Calculated properties

Hf4N3 (space group R-3m, rhombohedral) by MACE-MPA-0 (machine-learned potential) → volume 13 Å3/atom